[MACE-MPA-0+D3(BJ) (machine-learned potential)] triclinic H₆Cd₂SeSBr₆ (P1): bulk modulus = 13 GPa
[r²SCAN] tetragonal LiIrSn₄ (I4/mcm): bulk modulus = 80 GPa
[r²SCAN] orthorhombic Y₂FeGe₄ (Amm2): bulk modulus = 82 GPa
[rVV10] triclinic Hg₃Sb₂BrCl (P1): bulk modulus = 20 GPa